{"formula": "C32H26CoF6N2O6", "sg": "P-1", "xc": "r2SCAN+rVV10", "site-resolved magnetic moment (N) [Bohr magnetons]": 0.03, "site-resolved magnetic moment (Co) [Bohr magnetons]": 2.57}